DFT results

Task: estimate the GGA-PBEsol result for ferroelectric lithium metatantalate [R3c] (temperature: 300).
Answer: lattice thermal conductivity along c at 300 K by the Boltzmann equation in PBEsol 7.11 W/(m K)
As measured, it has a thermal conductivity of 4.2 W/(m K) (single crystal).